| Crystal | Symmetry | Case | Method | Total magnetic moment per atom [μB per atom] | experiment |
|---|---|---|---|---|---|
| tetragonal Sc2CoIr5B2 | P4/mbm, tetragonal | - | r2SCAN | 0.05 | saturation moment per atom 0.12 μB (approximate) |
| Sc7CI12 | R3 | - | r2SCAN+rVV10 | 0.05 | - |
| monoclinic SrCo2Br6 | C2/c, monoclinic | - | r2SCAN+U+rVV10 | 0.00 | - |
| D03-ordered Fe3Al | - | - | r2SCAN | 1.86 | saturation moment per atom 1.3 μB |
| VRu2Zn | Fm-3m | - | r2SCAN | 0.00 | - |
| ZrMn2 | P63/mmc | - | r2SCAN | 0.00 | - |
| rhombohedral Sr3Al2O6 | R-3, rhombohedral | - | r2SCAN+rVV10 | 0.00 | - |
| YSc2Cu | - | film, in (110) orientation,, about 8 Å thick (on the ordered crystal's own axes), with Hf for the outermost Sc | PBEsol | 0.11 | - |
| orthorhombic CePtH | Cmcm, orthorhombic | - | r2SCAN | 0.28 | - |
| triclinic Rb4LiSn8TeBr3Cl16 | P1, triclinic | - | HSEsol | 0.00 | - |
| orthorhombic TaMn4PtC2 | Immm, orthorhombic | - | mBEEF | 0.68 | - |
| FeRhNi4 | Amm2 | - | HISS | 1.31 | - |